Calculated properties

C14H20N2NiO8S2 [P-1] by r2SCAN+rVV10 -> volume of the conventional unit cell 428.2 Å³, number of atoms in the cell 47, volume per atom 9.110 Å³
SrNa2Se2 [P-3m1] by GGA-PBEsol -> volume of the unit cell 136.3 Å³, number of atoms in the cell 5, volume per atom 27.26 Å³